Calculations on zincblende chromium(II) telluride with r²SCAN yield a volume of the conventional unit cell of 243.4 Å³ and a number of formula units Z of 4. With SOGGA, we obtain for K2TiBrCl5 (space group I4mm, No. 107) a volume of the conventional unit cell (Z = 2) of 471.6 Å³ and a volume per atom of 26.20 Å³. With MACE-MPA-0 (machine-learned potential), we obtain for CuNbSe3 (space group R-3, No. 148) a volume of the conventional unit cell (hexagonal axes) of 613.0 Å³ and a number of formula units Z of 6. Calculations on C9H5N (space group P-1, No. 2) with r2SCAN+rVV10 yield a volume of the conventional unit cell of 321.8 Å³ and a number of atoms in the cell of 30. Calculations on YCI (space group C2/m, No. 12) with r2SCAN+D3(BJ) yield a volume of the conventional unit cell (12 atoms) of 294.4 Å³. With vdW-DF3-opt2, we obtain for TaCu2Al (space group Fm-3m) a volume of the conventional unit cell of 221.9 Å³ and a number of atoms in the cell of 16. With PBEsol, we obtain for Nb8Ni3Au (space group C2/m, No. 12) a volume of the conventional unit cell of 374.5 Å³, a number of atoms in the cell of 24 and a volume per atom of 15.60 Å³. Calculations on Ta5Ge3 (space group I4/mcm, No. 140) with r²SCAN yield a volume of the conventional unit cell (Z = 4) of 528.0 Å³. Calculations on Na2Sn2O5 (space group C2/m, No. 12) with r²SCAN yield a volume of the conventional unit cell (Z = 2) of 290.8 Å³ and a volume per atom of 16.15 Å³. Calculations on Y6Al2C (space group Fm-3m, No. 225) with SCAN+rVV10 yield a volume of the conventional unit cell (Z = 4) of 904.6 Å³. With SevenNet-0 (machine-learned potential), we obtain for WReO6 (space group P4/mmm, No. 123) a volume of the conventional unit cell of 112.1 Å³ and a number of atoms in the cell of 8. With PET-OMat-S (machine-learned potential), we obtain for Ta2ZrN3 (space group Ima2, No. 46) a volume of the conventional unit cell of 289.7 Å³ and a number of formula units Z of 4. With AM05, we obtain for titanium monoaluminide (TiAl) (space group R-3m, No. 166) a volume of the conventional unit cell (hexagonal axes, 6 atoms) of 97.75 Å³ and a volume per atom of 16.29 Å³. With r²SCAN, we obtain for K3Na2TlF9 (space group P-3m1, No. 164) a volume of the conventional unit cell of 244.5 Å³ and a number of atoms in the cell of 15. Calculations on Sr2LaCu3O6 (space group P4/mmm, No. 123) with r2SCAN+U yield a volume of the conventional unit cell of 173.4 Å³, a number of atoms in the cell of 12 and a volume per atom of 14.45 Å³. Calculations on YLu2Ni3In3 (space group Amm2) with MACE-MPA-0 (machine-learned potential) yield a volume of the conventional unit cell (Z = 2) of 357.2 Å³ and a volume per atom of 19.84 Å³. With r²SCAN, we obtain for Sr2CaB6O12 (space group R-3) a volume of the conventional unit cell (hexagonal axes, Z = 3) of 736.7 Å³. With r²SCAN, we obtain for NbMoB (space group Cmcm, No. 63) a volume of the conventional unit cell (12 atoms) of 154.3 Å³ and a volume per atom of 12.86 Å³. Calculations on CaLa3In4 (space group I4mm, No. 107) with PBEsol yield a volume of the conventional unit cell of 459.0 Å³ and a number of formula units Z of 2. Calculations on Hf2ReGa (space group P4/mmm, No. 123) with r²SCAN yield a volume of the conventional unit cell (4 atoms) of 71.04 Å³ and a volume per atom of 17.76 Å³. With LDA, we obtain for AsSb3Se4Te2 (space group R3m) a volume of the conventional unit cell (hexagonal axes) of 786.0 Å³ and a number of atoms in the cell of 30. Calculations on LaC2BrO6 (space group C2/c, No. 15) with r²SCAN yield a volume of the conventional unit cell (Z = 4) of 586.0 Å³ and a volume per atom of 14.65 Å³. With r²SCAN, we obtain for niobium(III) nitride (NbN) (space group R-3m, No. 166) a volume of the conventional unit cell (hexagonal axes, 18 atoms) of 192.6 Å³ and a volume per atom of 10.70 Å³. Calculations on NaEuCoH6 (space group F-43m, No. 216) with r²SCAN yield a volume of the conventional unit cell (36 atoms) of 357.1 Å³.